- K2SeSO8 (No. 1): DFT (PBEsol) transverse speed of sound in a polycrystal 1.826 km/s, elastic Debye temperature 236.6 K
- Cd2SrS3 (Immm): SOGGA11 transverse speed of sound in a polycrystal 2.438 km/s, elastic Debye temperature 285.5 K
- Ti2VMo9 (No. 71): PET-MAD-S 1.6 (machine-learned potential) transverse speed of sound in a polycrystal 2.887 km/s, elastic Debye temperature 385.9 K
- Cr2TaNbC4 (No. 160), R3m configuration, 30% heteroatomic pairs: PET-OMat-S (machine-learned potential) transverse speed of sound in a polycrystal 4.121 km/s, elastic Debye temperature 630.4 K
- Sn6PbGeSi4 (C222): PET-OMat-S (machine-learned potential) transverse speed of sound in a polycrystal 2.326 km/s, elastic Debye temperature 247.0 K